Computed values

Q: What does r2SCAN give for monoclinic Rb2PbSi2O7 (space group C2/c, no. 15)?
A: The mean electron effective mass is 0.79 electron masses.

Q: What does HSE06 with spin-orbit coupling where it matters, over all directions give for zinc-blende ZnS (space group F-43m)?
A: The mean electron effective mass is 0.21 electron masses.
In the lab, it shows an electron mass of 0.34 m_e (zincblende, average mass at zone centre).

Q: What does r2SCAN give for tetragonal Cd2GeSiP4 (space group I-4, no. 82)?
A: The mean electron effective mass is 0.32 electron masses.

Q: What does r2SCAN give for trigonal rubidium lutetium double phosphate (space group P-3m1, no. 164)?
A: The mean electron effective mass is 0.46 electron masses.

Task: estimate the LDA result for tetragonal Hf2Ir2BiSb (space group P-4m2, no. 115).
Answer: mean electron effective mass 0.09 electron masses

Task: estimate the r²SCAN+D3(BJ) result for triclinic C2H7ClN4O4Se (space group P-1, no. 2) (remark: doubtful).
Answer: mean electron effective mass 3.33 electron masses

Task: estimate the r²SCAN+D3(BJ)+SOC result for orthorhombic Mg3STe2 (space group Imm2, no. 44).
Answer: mean electron effective mass 0.24 electron masses

Q: What does MS1 give for orthorhombic LaAlTa2O8 (space group Cmmm, no. 65) (remark: doubtful)?
A: The mean electron effective mass is 8.80 electron masses.

Task: estimate the MGGAC result for rhombohedral In5As4Sb (space group R3m, no. 160).
Answer: mean electron effective mass 0.05 electron masses

Task: estimate the r2SCAN result for Li2LaPrO2Se2 (space group P4mm).
Answer: mean electron effective mass 0.53 electron masses

Q: What does r2SCAN give for YNbRh2Bi2 (space group Pmn21)?
A: The mean electron effective mass is 0.95 electron masses.

Task: estimate the r2SCAN result for LaGdN2 (space group R-3m).
Answer: mean electron effective mass 0.23 electron masses

Task: estimate the r²SCAN+U result for Mg3Ni3PtO8 (space group R-3m).
Answer: mean electron effective mass 0.90 electron masses

Task: estimate the r²SCAN+rVV10 result for Cs6OTe2 (space group Fm-3m).
Answer: mean electron effective mass 0.41 electron masses

Q: What does PBEsol give for cubic ScPb2TaO6 (space group Fm-3m) (at 12 GPa)?
A: The mean electron effective mass is 0.25 electron masses.

Task: estimate the r2SCAN result for rhombohedral HgGeF6 (space group R-3, no. 148).
Answer: mean electron effective mass 0.56 electron masses

Task: estimate the r2SCAN result for SrCu2O3 (space group Cmmm).
Answer: mean electron effective mass 3.10 electron masses

Q: What does r2SCAN give for trigonal AgMgAlCl6 (space group P-31c, no. 163)?
A: The mean electron effective mass is 0.39 electron masses.

Q: What does r²SCAN+rVV10 give for tetragonal GaAlSb2 (space group P-4m2, no. 115)?
A: The mean electron effective mass is 0.14 electron masses.

Task: estimate the r²SCAN+U result for trigonal CeTiSbO6 (space group P312, no. 149).
Answer: mean electron effective mass 1.20 electron masses

Task: estimate the r2SCAN result for monoclinic MnTiVSe2S2 (space group Cm, no. 8).
Answer: mean electron effective mass 1.70 electron masses

Q: What does r²SCAN+U give for rhombohedral manganese sesquioxide (space group R-3, no. 148)?
A: The mean electron effective mass is 4.10 electron masses.

Task: estimate the HSE06 result for tetragonal MgCd3Te4 (space group I-42m, no. 121) (biaxially strained by +1.5% in the (110) plane, cell otherwise fixed).
Answer: mean electron effective mass 0.12 electron masses

Q: What does r²SCAN+rVV10 give for cubic Y2SnS4 (space group Fd-3m, no. 227)?
A: The mean electron effective mass is 0.61 electron masses.